When La₃LuSe₄F₄ (No. 44) is calculated with HSE06 hybrid DFT, the cell volume V (24 atoms) is 608.3 Å³.
We ran PET-OMat-S (machine-learned potential) on Fe₅Pb (No. 65) and found that its volume of the conventional unit cell (Z = 2) is 165.3 Å³.
When In₂Ga₂S₃Se (No. 8) is calculated with PET-MAD-S 1.6+D3(BJ) (machine-learned potential), the volume of the unit cell is 392.8 Å³, the number of formula units Z is 2 and the volume per atom is 24.55 Å³.
When Pd4PtAg4 (I4/mmm) is calculated with AM05, the unit cell volume (Z = 2) is 277.4 Å³.
We ran DFT (PBEsol) on Ce₄B₃C₅ (No. 25) and found that its cell volume (12 atoms) is 153.7 Å³.
When C₇Si (No. 115) is calculated with r2SCAN meta-GGA, the volume of the conventional unit cell (Z = 1) is 53.97 Å³.
We ran r2SCAN meta-GGA on ZnBe₂O₃ (No. 44) and found that its cell volume (12 atoms) is 98.52 Å³.
We ran DFT-LDA on nickel monosilicide (No. 59) and found that its unit cell volume (4 atoms) is 44.27 Å³.
We ran DFT (PBEsol) on BaSrO₄ (No. 38) and found that its unit-cell volume is 225.1 Å³ and its number of formula units Z is 2.
When Ti₂Ga (No. 139) is calculated with N12, the conventional cell volume (6 atoms) is 94.96 Å³.
We ran r2SCAN meta-GGA on SrCaAl (Pnma) and found that its unit cell volume (Z = 4) is 419.5 Å³.
When Li2ZnCl4 (I4/mmm) is calculated with r2SCAN meta-GGA, the cell volume V (14 atoms) is 263.3 Å³.
We ran r2SCAN meta-GGA on barium cuprate (No. 63) and found that its volume of the conventional unit cell is 263.5 Å³, its number of atoms in the cell is 16 and its volume per atom is 16.47 Å³.
We ran r2SCAN meta-GGA on CoNi (No. 187) and found that its cell volume V is 21.18 Å³ and its number of atoms in the cell is 2.
When Ba2Cr3As2O2 (I4/mmm) is calculated with r2SCAN meta-GGA, the volume of the conventional unit cell (18 atoms) is 345.1 Å³.
When PtNi3Si4 (P4mm) is calculated with DFT (PBE), the volume of the conventional unit cell (Z = 1) is 100.6 Å³.